Calculated properties

## tetragonal InLiI (P4/nmm)
r2SCAN+rVV10 results
volume of the conventional unit cell (Z = 6): 488.7 Å³

## 2H-barium manganese trioxide (P6_3/mmc)
SevenNet-l3i5 (machine-learned potential) results
remark: not the ground state
cell volume (Z = 2): 144.4 Å³

## hexagonal InGd2 (P6_3/mmc)
PBE results
unit-cell volume: 175.3 Å³
number of atoms in the cell: 6

## orthorhombic GeSc2SeTe3 (Imm2)
MACE-MPA-0 (machine-learned potential) results
unit-cell volume: 401.1 Å³
number of atoms in the cell: 14

## triclinic Ta2TiRa3O9 (P-1)
r2SCAN+U results
unit cell volume: 216.2 Å³
number of formula units Z: 1

## MgSiSb2 (I-42d)
HSE06 results
unit cell volume: 481.0 Å³
number of atoms in the cell: 16

## orthorhombic WTa3Si2 (Fmm2)
PET-OMAD-S (machine-learned potential) results
unit cell volume: 369.4 Å³
number of formula units Z: 4
volume per atom: 15.39 Å³

## NaBi (P4/mmm)
PBEsol results
volume of the conventional unit cell: 55.54 Å³
number of atoms in the cell: 2
volume per atom: 27.77 Å³

## tetragonal IrCaO2S (P4/mmm)
PBE results
volume of the conventional unit cell (5 atoms): 78.02 Å³

## trigonal GaIn2P3 (P3m1)
PET-OMat-S+D3(BJ) (machine-learned potential) results
unit-cell volume: 142.5 Å³
number of formula units Z: 1

## ZrTiRuN3 (P312)
HISS results
unit cell volume (12 atoms): 125.1 Å³

## Pd5Sn (R32)
PBEsol results
unit-cell volume (hexagonal axes, Z = 3): 275.2 Å³

## tetragonal Pb2IBrF2 (P4mm)
r2SCAN+rVV10 results
unit cell volume (6 atoms): 143.8 Å³
volume per atom: 23.96 Å³

## tetragonal Ag2ScO4 (I4_1/a)
PET-OMat-S (machine-learned potential) results
volume of the unit cell: 332.5 Å³
number of atoms in the cell: 28

## monoclinic SiSn (C2/m)
GFN1-xTB (tight binding) results
volume of the unit cell: 438.4 Å³
number of atoms in the cell: 16

## tetragonal Tl2GeI2Cl2 (I4/mmm)
r2SCAN+rVV10 results
cell volume: 461.4 Å³
number of atoms in the cell: 14
volume per atom: 32.96 Å³

## hexagonal SnAu4La (P6/mmm)
PBEsol results
volume of the conventional unit cell: 129.2 Å³
number of formula units Z: 1
volume per atom: 21.53 Å³

## cubic Pt6SnZr (Fm-3m)
TM results
unit cell volume: 514.9 Å³
number of formula units Z: 4

## L10 GaMn (P4/mmm)
r2SCAN results
volume of the unit cell: 27.17 Å³
number of formula units Z: 1

## rhombohedral Sc2GeS (R-3m)
HSE06 results
unit cell volume (hexagonal axes, 12 atoms): 233.3 Å³
volume per atom: 19.44 Å³

## CdMnTe2 (Pmm2)
HSE06 results
remark: not the ground state
unit cell volume (Z = 3): 408.8 Å³

## trigonal LiSbTeO6 (P312)
r2SCAN results
volume of the conventional unit cell: 109.9 Å³
number of formula units Z: 1
volume per atom: 12.21 Å³

## orthorhombic NbTaP2 (Imm2)
LAK results
unit cell volume (8 atoms): 130.6 Å³
volume per atom: 16.32 Å³

## triclinic Te2S3 (P1)
r2SCAN+rVV10 results
unit cell volume: 2085 Å³
number of atoms in the cell: 70
volume per atom: 29.78 Å³